With LDA, we obtain for the hafnium zirconium carbide Hf3ZrC4 (space group Pm-3m, no. 221) a calculated energy band gap of 0.00 eV.

Calculations on the strontium iron oxide Sr4Fe4O11 (space group Cmmm, no. 65) with a test of r2SCAN+U's magnetic order (no splitting calculated) yield an average altermagnetic spin splitting (HSE06) of 0.000 eV.